{"compound": "EuPo", "space_group": "Fm-3m", "method": "PBEsol", "unit cell volume [Å³]": 280.2, "number of atoms in the cell": 8}
{"compound": "Co3Mn3W2O12 (cobalt manganese tungsten oxide)", "space_group": "P1, No. 1", "method": "r2SCAN+U", "conventional cell volume (20 atoms) [Å³]": 222.2, "volume per atom [Å³]": 11.11}
{"compound": "PdCuIn2", "space_group": "P-3m1", "method": "LDA", "conventional cell volume (4 atoms) [Å³]": 74.91, "volume per atom [Å³]": 18.73}
{"compound": "MnNb2O3 (manganese niobium oxide)", "space_group": "P4/mmm, No. 123", "method": "SCAN", "unit-cell volume [Å³]": 70.98, "number of formula units Z": 1, "volume per atom [Å³]": 11.83}
{"compound": "intermetallic MgNiZn10", "space_group": "Imm2, No. 44", "method": "PBEsol", "unit cell volume (24 atoms) [Å³]": 331.1, "volume per atom [Å³]": 13.80}
{"compound": "intermetallic MgAg3", "space_group": "Pmmn, No. 59", "method": "r²SCAN", "volume of the unit cell (Z = 2) [Å³]": 139.6, "volume per atom [Å³]": 17.45}
{"compound": "Y2Th4SnSe12 (yttrium thorium tin selenide)", "space_group": "P-31m, No. 162", "method": "r2SCAN+rVV10", "cell volume V [Å³]": 610.9, "number of formula units Z": 1}
{"compound": "Rh2CuAl2", "space_group": "P3m1", "method": "PBEsol", "conventional cell volume [Å³]": 73.68, "number of atoms in the cell": 5}